First-principles data

Within DFT-r2SCAN, ordered Ge0.3125Si0.6875 (P1, No. 1) is found to have an elastic stiffness C44 of 61.9 GPa, an elastic stiffness C55 of 68.5 GPa, an elastic stiffness C66 of 59.7 GPa, an elastic stiffness C14 of -1.8 GPa, an elastic stiffness C15 of -2.6 GPa and an elastic stiffness C16 of -13.1 GPa.